{"compound": "Pt4Rh3Mn2", "space_group": "No. 12", "method": "r²SCAN", "resistivity–mean free path product along the worst axis [×10⁻¹⁶ Ω m²]": 17.9}
{"compound": "IrCaK3O6", "space_group": "No. 167", "method": "r²SCAN", "resistivity–mean free path product along the worst axis [×10⁻¹⁶ Ω m²]": 103, "spin polarisation of the current [%]": 100}
{"compound": "Zn2Mg2Sc3", "space_group": "No. 12", "method": "r²SCAN", "resistivity–mean free path product along the worst axis [×10⁻¹⁶ Ω m²]": 20.2}
{"compound": "FePdPt2", "space_group": "P4/mmm", "method": "r²SCAN", "resistivity–mean free path product along the worst axis [×10⁻¹⁶ Ω m²]": 19.5, "spin polarisation of the current [%]": 11}
{"compound": "CaYCuSi3", "space_group": "Fmmm", "method": "r²SCAN", "resistivity–mean free path product along the worst axis [×10⁻¹⁶ Ω m²]": 35.8}
{"compound": "ZnIr2NiSc4", "space_group": "No. 166", "method": "r²SCAN", "resistivity–mean free path product along the worst axis [×10⁻¹⁶ Ω m²]": 13.3}
{"compound": "WMo", "space_group": "P4/nmm", "method": "r²SCAN", "resistivity–mean free path product along the worst axis [×10⁻¹⁶ Ω m²]": 8.99}
{"compound": "ordered MgGa0.5Al1.5", "space_group": "No. 166", "method": "r²SCAN", "resistivity–mean free path product along the worst axis [×10⁻¹⁶ Ω m²]": 9.38}
{"compound": "Sc2Au4ZnIn", "space_group": "R-3m", "method": "r²SCAN", "resistivity–mean free path product along the worst axis [×10⁻¹⁶ Ω m²]": 13.0}
{"compound": "Sn4Ag3", "space_group": "No. 12", "method": "r²SCAN", "resistivity–mean free path product along the worst axis [×10⁻¹⁶ Ω m²]": 14.4}
{"compound": "Sn3Ga4In2", "space_group": "No. 12", "method": "r²SCAN", "resistivity–mean free path product along the worst axis [×10⁻¹⁶ Ω m²]": 12.2}
{"compound": "Sn2LaSr", "space_group": "No. 123", "method": "r²SCAN", "resistivity–mean free path product along the worst axis [×10⁻¹⁶ Ω m²]": 28.8}
{"compound": "Zr2CrCaN4", "space_group": "No. 63", "method": "r²SCAN", "resistivity–mean free path product along the worst axis [×10⁻¹⁶ Ω m²]": 224}
{"compound": "NiPt2Zn3", "space_group": "P-3m1", "method": "r²SCAN", "resistivity–mean free path product along the worst axis [×10⁻¹⁶ Ω m²]": 17.7}
{"compound": "NiScSi2", "space_group": "No. 71", "method": "r²SCAN", "resistivity–mean free path product along the worst axis [×10⁻¹⁶ Ω m²]": 26.4}
{"compound": "Al7Ag", "space_group": "No. 166", "method": "r²SCAN", "resistivity–mean free path product along the worst axis [×10⁻¹⁶ Ω m²]": 9.48}
{"compound": "Mn3Fe", "space_group": "P4/mmm", "method": "r²SCAN", "resistivity–mean free path product along the worst axis [×10⁻¹⁶ Ω m²]": 19.9, "spin polarisation of the current [%]": -34}
{"compound": "InAu4Ag", "space_group": "No. 12", "method": "r²SCAN", "resistivity–mean free path product along the worst axis [×10⁻¹⁶ Ω m²]": 11.2}
{"compound": "ordered Hf2Sn0.5Si0.5C", "space_group": "No. 187", "method": "r²SCAN", "resistivity–mean free path product along the worst axis [×10⁻¹⁶ Ω m²]": 40.3}
{"compound": "TiNi2Cu", "space_group": "I4/mmm", "method": "r²SCAN", "resistivity–mean free path product along the worst axis [×10⁻¹⁶ Ω m²]": 15.0}
{"compound": "In3Au2PdSc3", "space_group": "No. 189", "method": "r²SCAN", "resistivity–mean free path product along the worst axis [×10⁻¹⁶ Ω m²]": 87.6}
{"compound": "Ba5Ca3", "space_group": "P4/mmm", "method": "r²SCAN", "resistivity–mean free path product along the worst axis [×10⁻¹⁶ Ω m²]": 66.0, "spin polarisation of the current [%]": 19}
{"compound": "ZnThGe2", "space_group": "No. 139", "method": "r²SCAN", "resistivity–mean free path product along the worst axis [×10⁻¹⁶ Ω m²]": 122}
{"compound": "Tb5S7", "space_group": "No. 12", "method": "r²SCAN", "resistivity–mean free path product along the worst axis [×10⁻¹⁶ Ω m²]": 285}